First-principles data

Calculations on TbZn3 (space group Pnma) with DFT-r2SCAN yield a hull distance of 0.0 meV atom⁻¹, an electronic DOS g(EF) of 0.43 per eV per atom, a band value of the electronic specific heat coefficient of 4.08 mJ/(mol K²) and a mass density of 8.17 g/cm^3.

Calculations on Mg9Sc2Y (space group R-3m) with DFT-r2SCAN yield a hull distance of 56 meV atom⁻¹, an atomisation energy per atom of 2.30 eV atom⁻¹, an electronic DOS g(EF) of 0.77 per eV per atom, a band value of the electronic specific heat coefficient of 21.7 mJ/(mol K²) and a mass density of 2.28 g/cm^3.

Calculations on La2Pd3Si2 (space group C2/m) with DFT-r2SCAN yield a hull distance of 95 meV atom⁻¹, an atomisation energy per atom of 5.09 eV atom⁻¹, an electronic DOS g(EF) of 0.51 per eV per atom, a band value of the electronic specific heat coefficient of 8.40 mJ/(mol K²) and a mass density of 7.69 g/cm^3.

Calculations on Pd6TaTe (space group P4/mmm) with DFT-r2SCAN yield a hull distance of 47 meV atom⁻¹, an atomisation energy per atom of 4.72 eV atom⁻¹, an electronic DOS g(EF) of 0.46 per eV per atom, a band value of the electronic specific heat coefficient of 8.64 mJ/(mol K²), a mass density of 12.16 g/cm^3 and a formation energy with SOC of -0.358 eV atom⁻¹.

With DFT-r2SCAN, we obtain for Nb2CoPd (space group P4/mmm) a hull distance of 35 meV atom⁻¹, an atomisation energy per atom of 5.62 eV atom⁻¹, an electronic DOS g(EF) of 0.67 per eV per atom, a band value of the electronic specific heat coefficient of 6.28 mJ/(mol K²) and a mass density of 9.57 g/cm^3.

With DFT-r2SCAN, we obtain for BaCoZn2Ga (space group P4/mmm) a hull distance of 95 meV atom⁻¹, an atomisation energy per atom of 2.72 eV atom⁻¹, an electronic DOS g(EF) of 0.28 per eV per atom, a band value of the electronic specific heat coefficient of 3.35 mJ/(mol K²) and a mass density of 6.28 g/cm^3.

Calculations on Mg2Co3Si (space group R-3m) with DFT-r2SCAN yield a hull distance of 0.0 meV atom⁻¹, an atomisation energy per atom of 3.91 eV atom⁻¹, an electronic DOS g(EF) of 0.56 per eV per atom, a band value of the electronic specific heat coefficient of 7.86 mJ/(mol K²) and a mass density of 5.30 g/cm^3.

With DFT-r2SCAN, we obtain for Am6O12Y (space group R-3) a hull distance of 14 meV atom⁻¹, an atomisation energy per atom of 6.01 eV atom⁻¹, an electronic DOS g(EF) of 0.56 per eV per atom, a band value of the electronic specific heat coefficient of 25.1 mJ/(mol K²), a mass density of 10.31 g/cm^3 and a formation energy with SOC of -3.354 eV atom⁻¹.